[r2SCAN] LaInZnTe3 (space group P21/m, #11): conventional cell volume = 431.0 Å³, number of atoms in the cell = 12, volume per atom = 35.92 Å³
[r2SCAN] YPaOs (space group Pnma, #62): unit cell volume = 283.0 Å³, number of formula units Z = 4